## AlVO4 (C2221)
DFT (r2SCAN) results
c-axis hole mass mh,c: 2.0 m_e
effective mass of holes in the b direction: 2.2 m_e
a-axis hole effective mass: 2.2 m_e